First-principles data

According to PET-MAD-S 1.6 (machine-learned potential), Ti2VB2 in #127 has a unit cell volume (Z = 2) of 112.1 Å³ and a volume per atom of 11.21 Å³. At the PBE+D3(BJ) level, WO2 in #194 shows a unit cell volume of 69.64 Å³ and a number of atoms in the cell of 6. According to PBE, Co3PdMn2 in #156 (remark: doubtful: the cell isn't fully relaxed) has a unit cell volume of 69.93 Å³ and a number of formula units Z of 1. At the PBEsol level, AcPtSi3 in #107 shows a unit cell volume (10 atoms) of 187.8 Å³. At the PBE level, BaWSiN4 in #82 shows a unit cell volume (14 atoms) of 253.0 Å³. At the r2SCAN level, RbK2LuBr6 in #146 shows a unit cell volume (hexagonal axes, 30 atoms) of 1173 Å³ and a volume per atom of 39.11 Å³. According to PET-OMAD-S (machine-learned potential), Sn2SiC in R3m has a unit cell volume (hexagonal axes, 24 atoms) of 459.1 Å³. At the PBE level, D019 MoIr3 shows a unit cell volume of 117.1 Å³ and a number of formula units Z of 2. According to MACE-MPA-0 (machine-learned potential), V2FePt5 in P-4m2 has a unit cell volume of 116.3 Å³ and a number of atoms in the cell of 8. According to rev-vdW-DF2, rock-salt SiC in Fm-3m has a unit cell volume (Z = 4) of 66.76 Å³. According to r2SCAN+D4, IrPt in #166 has a unit cell volume (hexagonal axes, 12 atoms) of 175.7 Å³. At the r2SCAN level, RbAu in #225 shows a unit cell volume of 337.0 Å³, a number of formula units Z of 4 and a volume per atom of 42.13 Å³. According to HSE06, YVIr2Sb2 in #31 has a unit cell volume of 245.5 Å³, a number of formula units Z of 2 and a volume per atom of 20.46 Å³. According to PBEsol, C40 NbSi2 has a unit cell volume of 129.6 Å³ and a number of formula units Z of 3. According to PBEsol, Ca2CoRhH6 in #225 has a unit cell volume (40 atoms) of 352.4 Å³. According to MACE-MPA-0 (machine-learned potential), SrAl2HfO6 in #164 has a unit cell volume (Z = 1) of 122.0 Å³.